crystal, space group, theory, result
BiCr2IrO8, Cmmm, r2SCAN+U, shear modulus 102 GPa; elastic modulus 263 GPa; Poisson ratio 0.29; calculated density 7.96 g/cm^3; inverse volume compressibility 208 GPa; elastic anisotropy (universal index) 2.0
Mg3NiO4, No. 65, PET-OMat-S (machine-learned potential), bulk elastic modulus 162 GPa